{"formula": "Ag2SnTeO6", "sg": "R3", "xc": "DFT (PBEsol)", "remark": "doubtful: the cell is unstable against strain in DFT", "single-crystal elastic constant C11 [GPa]": 189.4, "single-crystal elastic constant C12 [GPa]": 110.8, "single-crystal elastic constant C13 [GPa]": 69.58, "single-crystal elastic constant C33 [GPa]": 98.21, "single-crystal elastic constant C44 [GPa]": -9.09}
{"formula": "In3As2Sb", "sg": "P31m, No. 157", "xc": "DFT (PBEsol)", "shear modulus (VRH average) [GPa]": 23.12, "VRH Young's modulus [GPa]": 60.15, "single-crystal elastic constant C11 [GPa]": 83.11, "single-crystal elastic constant C12 [GPa]": 38.06, "single-crystal elastic constant C13 [GPa]": 27.86, "single-crystal elastic constant C33 [GPa]": 99.38}
{"formula": "AlSrON", "sg": "Pca21, No. 29", "xc": "r2SCAN meta-GGA", "formation energy per atom [eV atom⁻¹]": -2.2}
{"formula": "C16H26Cu2N4O12", "sg": "P-1, No. 2", "case": "(0 1 0)-oriented surface, top layer H (out of H2O), then a half-occupied layer of H, C, HO (out of H2O) and H, from the bulk band edges", "xc": "HSE06 hybrid DFT", "surface electron affinity χ [eV]": 2.7}
{"formula": "NiAs-type FeN", "sg": "P63/mmc", "xc": "r2SCAN meta-GGA", "N_3d(EF) of Fe in states/(eV·Fe atom)": 0.38, "N_2p(EF) of N in states/(eV·N atom)": 0.13}
{"formula": "Mg3Rb4H10", "sg": "Cmce, No. 64", "xc": "r2SCAN meta-GGA", "ΔE(VB1–VB2) [eV]": 0.00}
{"formula": "Sn4Au4Ba3", "sg": "Immm, No. 71", "xc": "r2SCAN meta-GGA", "ε2^inter(3 eV)": 7.3, "ε2^inter(5 eV)": 6.2}
{"formula": "Ga8Ir3Ho3", "sg": "Immm, No. 71", "case": "193Ir Mössbauer spectroscopy", "xc": "r2SCAN meta-GGA", "average isomer shift relative to Ir metal [mm/s]": -0.22}
{"formula": "Rb2HOCl", "sg": "P21/m, No. 11", "case": "(0 1 0)-oriented surface, 6.6 Å thick film", "xc": "HSE06 hybrid DFT", "surface electron affinity χ [eV]": 1.1}
{"formula": "Ge2SbTe4", "sg": "C2/m, No. 12", "case": "(0 0 1)-oriented surface, top layer Te, then Sb", "xc": "r2SCAN+rVV10", "workfunction [eV]": 5.1}
{"formula": "NbCu3Te2Se2", "sg": "Cmm2, No. 35", "case": "(1 1 0)-oriented surface", "xc": "the study of adsorption in HSE06+D4 (starting from r2SCAN+rVV10's structures)", "adsorption energy of carbon from HSE06 with the D4 dispersion correction [eV]": 4.89}
{"formula": "Bi2Pd2Ba", "sg": "P4/nmm, No. 129", "xc": "r2SCAN+rVV10", "Bi 6p electron count per atom (filled states)": 3.6, "normalized first moment of the occupied Bi 6p projected density of states about EF [eV]": -2.87}
{"formula": "BiCuS3", "sg": "Pnma", "xc": "r2SCAN shifted to the HSE06 gap", "refractive index at 589 nm for light polarized along a": 3.56, "n (E ∥ b, λ = 589 nm)": 3.20, "real part of the refractive index for E ∥ c at 589 nm": 3.83}
{"formula": "AuBiCl6", "sg": "P-1, No. 2", "xc": "r2SCAN+rVV10 shifted to the HSE06 gap", "photon energy hν at the 1 per micron onset of direct absorption [eV]": 2.90, "computed absorption onset relative to the band gap [eV]": 0.16, "photon energy hν at the 10 per micron onset of direct absorption [eV]": 3.26, "direct optical absorption coefficient α at λ = 589 nm [per μm]": 0.00, "η_max of an ideal 0.5 μm thick solar cell (direct transitions only) [%]": 6.1}
{"formula": "LaAsO", "sg": "P21/m, No. 11", "xc": "r2SCAN meta-GGA", "formation energy per atom [eV atom⁻¹]": -2.5}
{"formula": "Ga4AuCa", "sg": "Cmcm, No. 63", "xc": "r2SCAN meta-GGA", "unscreened free-electron (Drude) plasma energy [eV]": 4.89, "minimum unscreened plasma energy over polarizations [eV]": 4.30, "energy of the lowest plasmon mode [eV]": 13.10, "plasmonic FOM (−Re ε/Im ε) at 633 nm": 0.46, "solar absorptivity of the opaque material [%]": 29, "daylight transmittance of a 10 nm film [%]": 16}
{"formula": "La0.5Y0.5ScO3", "sg": "Pnma", "case": "random alloy", "xc": "HSE06 hybrid DFT", "computed band gap Eg [eV]": 6.0}
{"formula": "Sn2ULiS5", "sg": "Cmc21, No. 36", "xc": "r2SCAN+rVV10 shifted to the HSE06 gap", "static index of refraction (electronic only)": 2.93, "ε∞": 8.60, "optical constant n at 589 nm": 3.26, "static electronic birefringence": 0.380, "optical anisotropy Δn (589 nm)": 0.513, "photon energy hν at the 1 per micron onset of direct absorption [eV]": 1.16}
{"formula": "K2USb2S6", "sg": "C2/m", "xc": "r2SCAN+rVV10", "hole effective mass at 2° from the a axis [m_0]": 5.1, "hole effective mass at 2° from the normal to the ab plane [m_0]": 35}
{"formula": "Mn(SeO3)2 (manganese(IV) selenite)", "sg": "P21/c, No. 14", "xc": "r2SCAN+U", "hole effective mass at 5° from the normal to the bc plane [m_0]": 2.1, "effective hole mass parallel to b [m_0]": 4.7, "hole band mass in a direction inclined at 5° to [001] [m_0]": 4.9}
{"formula": "GaCd3BiO6", "sg": "R3m, No. 160", "xc": "r2SCAN meta-GGA", "energy above the convex hull [meV atom⁻¹]": 100, "atomization energy per atom [eV atom⁻¹]": 3.67, "density [g cm⁻³]": 7.13, "formation energy E_f calculated with spin–orbit coupling (SOC) [eV atom⁻¹]": -1.313}
{"formula": "C10H10Br4MnN2", "sg": "C2/c, No. 15", "xc": "HSE06 hybrid DFT", "computed band gap Eg [eV]": 1.8}
{"formula": "hexagonal barium zirconium selenide", "case": "valence-band holes", "xc": "r2SCAN + SOC", "remark": "The undoped crystal's own electrons and holes change the coefficient by 10 μV/K or more up to 10¹⁹ per cm³ at 300 K, up to 10²⁰ at 600 K and up to 10²⁰ at 900 K, and the second set's often at heavier doping and lower temperature too. Those values hang on the gap, and on giving electrons and holes the same relaxation time. r2SCAN can close a real gap. HSE06 gives these bands a gap of 0.02 eV", "max. power factor/τ (T = 300 K) [×10¹⁰ W/(m K² s)]": 11, "max. power factor/τ (T = 600 K) [×10¹⁰ W/(m K² s)]": 46, "max. power factor/τ (T = 900 K) [×10¹⁰ W/(m K² s)]": 76}
{"formula": "Ni7MgAs2", "sg": "I4/mmm, No. 139", "xc": "r2SCAN meta-GGA", "absolute value of eQV_zz/h at the arsenic nucleus [MHz]": 9.69, "highest ν_NQR(As) [MHz]": 4.84}
{"formula": "ordered LaIn0.8Al0.2", "sg": "P4/mmm, No. 123", "xc": "r2SCAN meta-GGA", "remark": "metallic, and in good metals electrons carry most of the heat", "bulk/shear modulus ratio": 2.26, "longitudinal sound velocity vL [km/s]": 3.56, "shear-wave speed cs [km/s]": 1.88, "average acoustic velocity [km/s]": 2.10, "Debye temperature (ΘD) [K]": 200, "κ_min [W/m·K]": 0.42}
{"formula": "Zn2CaK2Se4", "sg": "C2/m, No. 12", "xc": "r2SCAN+rVV10", "formation energy per atom [eV atom⁻¹]": -1.4}
{"formula": "ScPd4AlGa2", "sg": "P4/mmm", "xc": "HSE06 hybrid DFT", "lowest q = 0 optical phonon frequency ν_opt (minus sign if imaginary) [cm^-1]": 75.77}
{"formula": "PtIr6Co", "sg": "C2/m, No. 12", "xc": "r2SCAN meta-GGA", "total magnetic moment per atom [Bohr magnetons per atom]": 0.3}
{"formula": "Y6GeSi2S3", "sg": "C2/m, No. 12", "xc": "r2SCAN meta-GGA", "ε2^inter(0.5 eV)": 20, "ε2^inter(0.75 eV)": 14, "ε2^inter(1 eV)": 13, "ε2^inter(1.25 eV)": 14, "ε2^inter(1.5 eV)": 13, "ε2^inter(2 eV)": 9.3}
{"formula": "YSc5N6", "sg": "C2/m", "case": "Zr on Sc's site, site 4h at 0 0.17 0.5, in the growth that favours it most", "xc": "r2SCAN with HSE06 band edges", "remark": "further charges may be stable; Its formation energy is below zero at every Fermi level, so either the crystal takes up this defect in bulk, or a competing phase that would limit it isn't listed", "formation energy in the +1 charge state with the Fermi level at the valence band maximum [eV]": -1.37, "formation energy in the 0 charge state with the Fermi level at the valence band maximum [eV]": -0.42}
{"formula": "Rh3Sn4", "sg": "R-3m", "case": "(10-11) surface, 10.5 Å film", "xc": "HSE06 hybrid DFT", "remark": "doubtful: it includes the strain energy of another functional's geometry", "surface energy σ [J/m²]": 1.0}
{"formula": "C4H6O7Sr", "sg": "P21, No. 4", "case": "(1 0 0)-oriented surface, top layer O, then a half-occupied layer of H and H", "xc": "r2SCAN+rVV10", "surface energy σ [J/m²]": 0.4}